Simulation summary

Q: What does PBEsol give for SmCo2Ge2 (I4/mmm)?
A: The resistivity at 300 K of a square wire 8 nm wide is 19.2 μΩ cm.